Simulation summary

## tetragonal SnRu2Co2Sc2Sb (P4mm, #99), double counting: fixed, bands: r2scan, kelvin: 600
r²SCAN+DMFT at 600 K with a fixed double counting results
magnetic-ion contribution to the states at the poorer edge of the DMFT gap (0 if there is no gap or a wide band sets it): 0.00 %

## V13Rh3 (Amm2)
r²SCAN+DMFT at 600 K with a fixed double counting results
magnetic-ion contribution to the states at the poorer edge of the DMFT gap (0 if there is no gap or a wide band sets it): 0.00 %

## cubic Ga3Fe13 (Pm-3m, #221), double counting: fixed, bands: r2scan, kelvin: 600
r²SCAN+DMFT at 600 K with a fixed double counting results
magnetic-ion contribution to the states at the poorer edge of the DMFT gap (0 if there is no gap or a wide band sets it): 0.00 %
mean long-time local moment on iron in dynamical mean-field theory: 1.55 μB

## FeNiIr2 (I-4m2), double counting: fixed, bands: pbesol, kelvin: 600
PBEsol+DMFT at 600 K with a fixed double counting results
magnetic-ion contribution to the states at the poorer edge of the DMFT gap (0 if there is no gap or a wide band sets it): 0.00 %

## tetragonal Pd14FeHf5 (P4/m, #83), double counting: fixed, bands: pbesol, kelvin: 600
PBEsol+DMFT at 600 K with a fixed double counting results
magnetic-ion contribution to the states at the poorer edge of the DMFT gap (0 if there is no gap or a wide band sets it): 0.00 %

## Ba2SrCu3O7 (Pmmm), double counting: following, bands: pbesol, kelvin: 600
PBEsol+DMFT at 600 K results
magnetic-ion contribution to the states at the poorer edge of the DMFT gap (0 if there is no gap or a wide band sets it): 0.00 %

## YCoC (P42/mmc), double counting: fixed, bands: r2scan, kelvin: 600
r²SCAN+DMFT at 600 K with a fixed double counting results
magnetic-ion contribution to the states at the poorer edge of the DMFT gap (0 if there is no gap or a wide band sets it): 0.00 %

## orthorhombic V2TiC2 (Immm, #71)
r²SCAN+DMFT at 600 K with a fixed double counting results
magnetic-ion contribution to the states at the poorer edge of the DMFT gap (0 if there is no gap or a wide band sets it): 0.00 %

## tetragonal CoSrN (P42/mmc, #131), j: 0.44, double counting: following, bands: pbesol, kelvin: 600
PBEsol+DMFT at 600 K with J = 0.44 eV results
magnetic-ion contribution to the states at the poorer edge of the DMFT gap (0 if there is no gap or a wide band sets it): 0.00 %

## orthorhombic Rh4CoCa2B4 (Fmmm, #69), double counting: fixed, bands: r2scan, kelvin: 600
r²SCAN+DMFT at 600 K with a fixed double counting results
magnetic-ion contribution to the states at the poorer edge of the DMFT gap (0 if there is no gap or a wide band sets it): 0.00 %

## tetragonal Ni5Fe7 (P4/mmm, #123), double counting: fixed, bands: pbesol, kelvin: 600
PBEsol+DMFT at 600 K with a fixed double counting results
magnetic-ion contribution to the states at the poorer edge of the DMFT gap (0 if there is no gap or a wide band sets it): 0.00 %